DFT results

## CaCO3 (R32)
PBEsol results
net magnetic moment: 0.00 μB per formula unit

## K2Zr2S5 (C2/m)
r²SCAN+rVV10 results
total magnetic moment: 0.00 μB per formula unit

## CaNbO3 (P-1)
r²SCAN results
magnetic moment: 0.00 μB per formula unit

## SbPSO7 (P1)
r²SCAN+rVV10 results
total magnetic moment per formula unit: 0.00 Bohr magnetons

## tetragonal Cu5ZnP (P4/mmm)
r²SCAN results
net moment per formula unit: 0.00 μB

## orthorhombic GdPtAl (Pnma)
PBE+U results
remark: other calculations of this phase find no net moment
magnetic moment: 7.25 μB/formula unit

## orthorhombic CoFeTa4O12 (Cmmm)
r²SCAN+U results
net magnetic moment: 7.00 μB per formula unit

## tetragonal Ca5Sn2Ge2Te3 (P4/mmm)
r²SCAN results
magnetic moment: 0.00 μB per formula unit

## tetragonal CrIr4Rh2Pd (P-4m2)
r²SCAN results
total spin moment: 0.43 μB/formula unit

## orthorhombic BaCaSn (Pnma)
r²SCAN results
total magnetic moment per formula unit: 0.00 μB

## orthorhombic VCrB4 (Pmmm)
LDA results
net moment: 0.00 μB/formula unit

## L12 ScGa3 (Pm-3m)
r²SCAN results
net moment per formula unit: 0.00 μB

## tetragonal USi2
PBE0 results
remark: in its own antiferromagnetic order
total spin moment: 0.00 μB per formula unit

## tetragonal K3ZrSeBrF4 (I4mm)
r²SCAN results
net magnetic moment: 0.00 μB/formula unit

## FeAlB (Cmcm)
r²SCAN results
magnetic moment: 1.5 μB per formula unit

## monoclinic Sc7C5 (C2/m)
r²SCAN results
magnetic moment per formula unit: 0.00 μB

## Mg4InSbTe4 (Cmc21)
HSE06 results
magnetic moment: 0.00 μB per formula unit

## tetragonal Cs3Ta(O2)4 (I-42m)
r²SCAN results
total spin moment: 0.00 μB/formula unit

## Ba3FeO5 (Pnma)
r²SCAN+U results
magnetic moment: 0.00 μB per formula unit

## orthorhombic CoFe (Cmme)
LAK results
remark: another spin order may be lower
total spin moment: 4.69 μB/formula unit

## tetragonal Ti2WFe3 (P4/mmm)
BEEF-vdW results
remark: another spin order may be lower
total magnetic moment: 1.80 μB per formula unit

## Be2Si3CN4 (C2)
HSE06 results
total magnetic moment per formula unit: 0.00 Bohr magnetons

## orthorhombic Ca3LuGeSi5 (Amm2)
PBE results
net moment per formula unit: 0.00 μB

## monoclinic Co2AgAl2 (Cm)
optB86b-vdW results
remark: another spin order may be lower
total magnetic moment: 1.52 μB per formula unit